DFT results

When Zr4RhCd (space group P4/mmm) is calculated with DFT-r2SCAN, the absorption cross section per particle volume (C_abs/V) for a small sphere immersed in water, 400 to 700 nm is 14 μm²/μm³ and the absorption cross section per particle volume (C_abs/V) for a small sphere immersed in water, 700 to 1350 nm is 4.6 μm²/μm³.

We ran r²SCAN+rVV10 on Y2InSe (space group Cmcm) and found that its absorption cross section per particle volume (C_abs/V) for a small sphere immersed in water, 400 to 700 nm is 25 μm²/μm³ and its absorption cross section per particle volume (C_abs/V) for a small sphere immersed in water, 700 to 1350 nm is 9.9 μm²/μm³.

We ran DFT-r2SCAN on HfNb (space group P4/nmm) and found that its absorption cross section per particle volume (C_abs/V) for a small sphere immersed in water, 400 to 700 nm is 17 μm²/μm³ and its absorption cross section per particle volume (C_abs/V) for a small sphere immersed in water, 700 to 1350 nm is 4.1 μm²/μm³.

When Zr2IrAl3 (space group P63/mmc) is calculated with DFT-r2SCAN, the absorption cross section per particle volume (C_abs/V) for a small sphere immersed in water, 400 to 700 nm is 14 μm²/μm³ and the absorption cross section per particle volume (C_abs/V) for a small sphere immersed in water, 700 to 1350 nm is 4.7 μm²/μm³.

We ran DFT-r2SCAN on Mg4NiAu3 (space group P4/mmm) and found that its absorption cross section per particle volume (C_abs/V) for a small sphere immersed in water, 400 to 700 nm is 11 μm²/μm³ and its absorption cross section per particle volume (C_abs/V) for a small sphere immersed in water, 700 to 1350 nm is 2.7 μm²/μm³.

We ran DFT-r2SCAN on Au2ZrAl (space group Fm-3m) and found that its absorption cross section per particle volume (C_abs/V) for a small sphere immersed in water, 400 to 700 nm is 16 μm²/μm³ and its absorption cross section per particle volume (C_abs/V) for a small sphere immersed in water, 700 to 1350 nm is 5.7 μm²/μm³.

We ran DFT-r2SCAN on Pd5CuP (space group P4/mmm) and found that its absorption cross section per particle volume (C_abs/V) for a small sphere immersed in water, 400 to 700 nm is 17 μm²/μm³ and its absorption cross section per particle volume (C_abs/V) for a small sphere immersed in water, 700 to 1350 nm is 4.9 μm²/μm³.

We ran DFT-r2SCAN on SrAgGa (space group P-6m2) and found that its absorption cross section per particle volume (C_abs/V) for a small sphere immersed in water, 400 to 700 nm is 46 μm²/μm³ and its absorption cross section per particle volume (C_abs/V) for a small sphere immersed in water, 700 to 1350 nm is 7.3 μm²/μm³.

When In4Sn5 (space group C2/m) is calculated with DFT-r2SCAN, the absorption cross section per particle volume (C_abs/V) for a small sphere immersed in water, 400 to 700 nm is 4.6 μm²/μm³ and the absorption cross section per particle volume (C_abs/V) for a small sphere immersed in water, 700 to 1350 nm is 1.9 μm²/μm³.

When HfMn (space group Pm-3m) is calculated with DFT-r2SCAN, the absorption cross section per particle volume (C_abs/V) for a small sphere immersed in water, 400 to 700 nm is 19 μm²/μm³ and the absorption cross section per particle volume (C_abs/V) for a small sphere immersed in water, 700 to 1350 nm is 8.9 μm²/μm³.

When Ca2Zn (space group I4/mcm) is calculated with DFT-r2SCAN, the absorption cross section per particle volume (C_abs/V) for a small sphere immersed in water, 400 to 700 nm is 72 μm²/μm³ and the absorption cross section per particle volume (C_abs/V) for a small sphere immersed in water, 700 to 1350 nm is 3.8 μm²/μm³.

We ran DFT-r2SCAN on Ca2Ag3InGe4 (space group P-4m2) and found that its absorption cross section per particle volume (C_abs/V) for a small sphere immersed in water, 400 to 700 nm is 16 μm²/μm³ and its absorption cross section per particle volume (C_abs/V) for a small sphere immersed in water, 700 to 1350 nm is 6.4 μm²/μm³.

We ran DFT-r2SCAN on Ti2MnIr2ZnAl2 (space group P-4m2) and found that its absorption cross section per particle volume (C_abs/V) for a small sphere immersed in water, 400 to 700 nm is 7.7 μm²/μm³ and its absorption cross section per particle volume (C_abs/V) for a small sphere immersed in water, 700 to 1350 nm is 2.4 μm²/μm³.

We ran DFT-r2SCAN on Mg4IrAg (space group C2/m) and found that its absorption cross section per particle volume (C_abs/V) for a small sphere immersed in water, 400 to 700 nm is 17 μm²/μm³ and its absorption cross section per particle volume (C_abs/V) for a small sphere immersed in water, 700 to 1350 nm is 5.6 μm²/μm³.

We ran DFT-r2SCAN on MnFe2Co3 (space group P4/mmm) and found that its absorption cross section per particle volume (C_abs/V) for a small sphere immersed in water, 400 to 700 nm is 12 μm²/μm³ and its absorption cross section per particle volume (C_abs/V) for a small sphere immersed in water, 700 to 1350 nm is 4.7 μm²/μm³.

We ran DFT-r2SCAN on La8Rh3IrAu4 (space group R-3m) and found that its absorption cross section per particle volume (C_abs/V) for a small sphere immersed in water, 400 to 700 nm is 18 μm²/μm³ and its absorption cross section per particle volume (C_abs/V) for a small sphere immersed in water, 700 to 1350 nm is 5.0 μm²/μm³.